Computed values

With HSE, we obtain for cubic Rh7Zn [Fm-3m, No. 225] a bulk modulus of 266 GPa.